Simulation summary

Compound & Symmetry & System & Functional & Remark & Result \\
\hline
wurtzite AlN & P63mc, No. 186 & Be_Al–Zr_Al pair & PBE0 & - & (0/+) charge transition level above the VBM 0.83 eV; (-/0) charge transition level above the VBM 5.40 eV \\
Cu8FeNi7V8 & Pm, No. 6 & - & DFT (r2SCAN) & - & magnetic moment per atom 0.0 Bohr magnetons per atom \\
C10H11CdNO8 & P-1, No. 2 & - & r2SCAN+rVV10 & - & nearest-neighbour H–O distance 0.98 angstrom; nearest-neighbour N–H distance 1.02 angstrom; nearest-neighbour H–C distance 1.08 angstrom; nearest-neighbour C–O distance 1.23 angstrom; minimum C–C interatomic distance 1.39 angstrom; nearest-neighbour Cd–O distance 2.23 angstrom \\
C24H18N4 & P-1, No. 2 & - & r2SCAN+rVV10 shifted to the HSE06 gap & - & refractive index extrapolated to infinite wavelength 1.87; ε∞ 3.52; n(589 nm) 1.96; double refraction at long wavelengths 0.328; birefringence value (Δn) at λ = 589 nm 0.433; reciprocal dispersive power 13 \\
FeAs2(010)/ScAlO3(001) heterojunction & - & - & r2SCAN+rVV10 with HSE06 band edges & - & ΔEv (film relative to the substrate) 2.40 eV; ΔEc (film relative to the substrate) -2.81 eV \\
La6CBi2 & Fm-3m & - & r2SCAN+rVV10 & elastically unstable & mass per unit volume 7.85 g cm⁻³ \\
Cu3GeS3Se & Cm, No. 8 & - & DFT (r2SCAN) & - & ε1 at 633 nm 7.0; optical dielectric constant (imaginary part, 633 nm) 3.1 \\
AgCaCu & P21/c, No. 14 & - & DFT (r2SCAN) & - & bulk resistivity times mean free path along the axis where the product is largest 20.2 ×10⁻¹⁶ Ω m² \\
AlAs8Ga7 & F-43m, No. 216 & hole transport & r2SCAN + spin-orbit coupling & - & maximum power factor divided by relaxation time at 300 K with a Seebeck coefficient magnitude of at least 100 μV/K 6.5 ×10¹⁰ W/(m K² s); maximum power factor divided by relaxation time at 600 K with a Seebeck coefficient magnitude of at least 100 μV/K 30 ×10¹⁰ W/(m K² s) \\
Pd3S(110)/TiN(100) interface & - & - & r2SCAN+rVV10 & - & work per unit area to separate the interface into two free surfaces 1.95 J/m²; shortest nearest-neighbor distance across the interface 2.04 angstrom; work function of the film minus that of the substrate 2.20 eV \\
FH2Na3 & P-3m1, No. 164 & - & PET-MAD-S 1.6 (machine-learned potential) & - & atomic volume 13 A^3/atom \\
Ba2ScInS5 & Cmc21 & (100) surface, ending in Ba2ScInS5 over Ba2ScInS5, from the bulk band edges & r2SCAN+rVV10 & - & CBM depth below vacuum 3.0 eV \\
CdS3Se3Zn5 & R3, No. 146 & 2 + 2 superlattice & DFT (r2SCAN) & - & mass per unit volume 4.849 g cm⁻³; average nearest-neighbor distance ⟨dNN⟩ 2.393 angstrom; cell length a 6.860 angstrom; unit-cell edge length c 38.94 angstrom; mean interatomic distance between sulfur and its 4 nearest neighbouring atoms 2.397 angstrom; mean interatomic distance between selenium and its 4 nearest neighbouring atoms 2.466 angstrom \\
Ac2HfN6P2 & R-3m, No. 166 & - & r2SCAN shifted to the HSE06 gap & - & refractive index extrapolated to infinite wavelength 2.49; ε∞ 6.18; n(589 nm) 2.59; double refraction at long wavelengths 0.084; birefringence value (Δn) at λ = 589 nm 0.086; reciprocal dispersive power 20 \\
Pt2ScSi2 & P4/nmm, No. 129 & - & DFT (r2SCAN) & - & D(EF) with spin-orbit interaction 0.50 per eV per atom; E_coh (SOC) 5.73 eV per atom \\
BCuN8Si4Zn2 & Pmn21, No. 31 & - & hybrid DFT (HSE06) & - & theoretical bandgap 3.9 eV \\